First-principles data

formula  symmetry  method  result
tetragonal Mg₅In₄  I4/mmm, No. 139  r²SCAN  nearest neighbours (Mg–In) 3.09 Å
CuMgP2O7  C2  r²SCAN  nearest neighbours (P–O) 1.49 Å; nearest neighbours (Mg–O) 1.96 Å; nearest neighbours (Cu–O) 2.00 Å
rhombohedral CaSb₂Te₄  R3̄m, No. 166  r2SCAN+rVV10  nearest neighbours (Sb–Te) 3.00 Å; nearest neighbours (Ca–Te) 3.15 Å
tetragonal In₁₂GaBi₃  P4/mmm, No. 123  r²SCAN  nearest neighbours (In–Ga) 3.19 Å; nearest neighbours (In–In) 3.19 Å; nearest neighbours (In–Bi) 3.30 Å
PrTbH2Br4  P-6m2  r2SCAN+rVV10  nearest neighbours (Pr–H) 2.26 Å; nearest neighbours (Tb–H) 2.26 Å; nearest neighbours (Tb–Br) 2.94 Å; nearest neighbours (Pr–Br) 3.02 Å
monoclinic Zr₃CoGa₃  C2/m, No. 12  r²SCAN  nearest neighbours (Co–Ga) 2.35 Å; nearest neighbours (Ga–Ga) 2.51 Å; nearest neighbours (Zr–Co) 2.76 Å; nearest neighbours (Zr–Ga) 2.78 Å
tetragonal ScGeMoO₆  P4₂nm, No. 102  r2SCAN+U  nearest neighbours (Ge–O) 1.88 Å; nearest neighbours (Mo–O) 1.93 Å; nearest neighbours (Sc–O) 2.05 Å
monoclinic Ge₅SbTe₇  Cm, No. 8  r2SCAN+rVV10  nearest neighbours (Ge–Te) 2.76 Å; nearest neighbours (Sb–Te) 2.89 Å
cubic U₄Tc₇Si₆  Im3̄m, No. 229  r²SCAN  nearest neighbours (Tc–Si) 2.56 Å; nearest neighbours (U–Tc) 2.90 Å
cubic PtGaSi  F4̄3m, No. 216  r²SCAN  nearest neighbours (Pt–Ga) 2.53 Å; nearest neighbours (Pt–Si) 2.53 Å
orthorhombic Fr₂PdPo₂  Immm, No. 71  r2SCAN+rVV10  nearest neighbours (Pd–Po) 2.76 Å; nearest neighbours (Fr–Po) 3.93 Å
triclinic Rb₄Th₂(P₂Se₆)₃  P1̄, No. 2  r2SCAN+rVV10  nearest neighbours (P–Se) 2.13 Å; nearest neighbours (Th–Se) 2.99 Å; nearest neighbours (Rb–Se) 3.37 Å
hexagonal TiIr₃B₄  P6₃/m, No. 176  r²SCAN  nearest neighbours (B–B) 1.73 Å; nearest neighbours (Ir–B) 2.10 Å; nearest neighbours (Ti–B) 2.53 Å
trigonal KLiThBr₆  P3̄1c, No. 163  r2SCAN+rVV10  nearest neighbours (Li–Br) 2.75 Å; nearest neighbours (Th–Br) 2.84 Å; nearest neighbours (K–Br) 3.22 Å
orthorhombic C₂H₂CdIN₃S  Pbcn, No. 60  r2SCAN+rVV10  nearest neighbours (N–H) 1.02 Å; nearest neighbours (C–H) 1.08 Å; nearest neighbours (C–N) 1.31 Å; nearest neighbours (C–S) 1.72 Å; nearest neighbours (Cd–N) 2.29 Å; nearest neighbours (Cd–I) 2.82 Å
monoclinic Rb₃Na₂ReO₆  C2/m, No. 12  r²SCAN  nearest neighbours (Re–O) 1.89 Å; nearest neighbours (Na–O) 2.26 Å; nearest neighbours (Rb–O) 2.78 Å
hexagonal PrZnSn  P6₃/mmc, No. 194  r²SCAN  nearest neighbours (Zn–Sn) 2.70 Å; nearest neighbours (Pr–Zn) 3.07 Å; nearest neighbours (Pr–Sn) 3.29 Å
triclinic triiron tetraselenide  P1̄, No. 2  r²SCAN  nearest neighbours (Fe–Se) 2.37 Å
monoclinic EuYAl₆(BO₃)₈  C2, No. 5  r²SCAN  nearest neighbours (B–O) 1.36 Å; nearest neighbours (Al–O) 1.84 Å; nearest neighbours (Y–O) 2.29 Å; nearest neighbours (Eu–O) 2.35 Å
triclinic C₁₀H₁₀Cl₂N₂OS  P1̄, No. 2  r2SCAN+rVV10  nearest neighbours (H–N) 1.03 Å; nearest neighbours (C–H) 1.08 Å; nearest neighbours (C–O) 1.23 Å; nearest neighbours (C–N) 1.34 Å; nearest neighbours (C–C) 1.38 Å; nearest neighbours (C–S) 1.67 Å
triclinic C₄H₈Li₂N₈O₁₀  P1̄, No. 2  r2SCAN+rVV10  nearest neighbours (O–H) 0.97 Å; nearest neighbours (O–N) 1.25 Å; nearest neighbours (C–N) 1.31 Å; nearest neighbours (N–N) 1.32 Å; nearest neighbours (Li–O) 1.95 Å
LaSeCl  Pnma  r2SCAN+rVV10  nearest neighbours (La–Cl) 2.93 Å; nearest neighbours (La–Se) 3.08 Å
tetragonal YSc₂Pd₂  P4/mbm, No. 127  r²SCAN  nearest neighbours (Sc–Pd) 2.87 Å; nearest neighbours (Y–Pd) 2.94 Å
C6H4Br2ClN  P21/c  r2SCAN+rVV10  nearest neighbours (H–N) 1.01 Å; nearest neighbours (C–H) 1.08 Å; nearest neighbours (C–N) 1.37 Å; nearest neighbours (C–C) 1.38 Å; nearest neighbours (C–Cl) 1.74 Å; nearest neighbours (C–Br) 1.90 Å